Computed values

With PET-OMat-S (machine-learned potential), we obtain for MoW$_{2}$Nb$_{3}$ in P2/m a conventional cell volume of 102.3 Å³ and a number of formula units Z of 1.
Calculations on Ni$_{3}$Mn$_{5}$Ti$_{2}$Hf$_{2}$ in P6$_{3}$/mmc with DFT (PBE) yield a conventional cell volume (Z = 2) of 320.2 Å³ and a volume per atom of 13.34 Å³.
With DFT (r2SCAN), we obtain for SrCs$_{2}$Se$_{2}$O$_{8}$ in R$\bar{3}$m a unit cell volume (hexagonal axes) of 696.8 Å³, a number of formula units Z of 3 and a volume per atom of 17.87 Å³.
Calculations on RuCaAs in P$\bar{6}$m2 with DFT (PBEsol) yield a unit-cell volume of 62.15 Å³ and a number of formula units Z of 1.
Calculations on Co$_{3}$ZrB in Pm$\bar{3}$m with DFT (PBEsol) yield a unit cell volume (Z = 1) of 55.95 Å³.
Calculations on Co$_{2}$S$_{3}$ in R3 with DFT (r2SCAN) yield a cell volume V (hexagonal axes) of 487.8 Å³ and a number of atoms in the cell of 30.
With DFT (r2SCAN), we obtain for MnYGe in P4/nmm (remark: doubtful) a volume of the conventional unit cell of 122.9 Å³, a number of atoms in the cell of 6 and a volume per atom of 20.48 Å³.
Calculations on RhIr2Te6 in C2/m with PET-OMat-S (machine-learned potential) yield a cell volume V (18 atoms) of 444.4 Å³.